According to r²SCAN+U, Cs3NiCl5 (P63/mcm) has a unit cell volume (Z = 2) of 568.4 Å³.
At the GGA-PBEsol level, Sc2O2ClBr (P4mm) shows a unit cell volume of 103.6 Å³, a number of formula units Z of 1 and a volume per atom of 17.27 Å³.
At the GGA-PBEsol level, K₄BiAsCl₁₂ (#166) shows a unit cell volume (hexagonal axes, 54 atoms) of 1501 Å³.
At the LDA level, antifluorite Mg₂Sn shows a unit cell volume of 294.4 Å³ and a number of formula units Z of 4.